First-principles data

With LDA, we obtain for tetragonal Fe2B (I4/mcm) a total magnetic moment of 3.13 μB/formula unit.

With PBE, we obtain for NaCl-type YTe a total magnetic moment of 0.00 μB/formula unit.

With r²SCAN+rVV10, we obtain for In₈Te₃Se₁₆S (I4/m) a total magnetic moment of 0.00 μB/formula unit.

With PBEsol, we obtain for TiSiCSn (Pmm2) (remark: another spin order may be lower) a total magnetic moment of 1.10 μB/formula unit.

With WC+SOC, we obtain for MnTe (Fm3̄m) (remark: not the ground state) a total magnetic moment of 4.20 μB/formula unit.

Calculations on LaCrGe₃ (P6₃/mmc) with PBE yield a total magnetic moment of 1.27 μB/formula unit.

Calculations on Mg₃Rh₂Pd₂Bi (P4/nmm) with r2SCAN yield a total magnetic moment of 0.00 μB/formula unit.

Calculations on BaCoSbH₂ (P6₃/mmc) with r2SCAN yield a total magnetic moment of 0.00 μB/formula unit.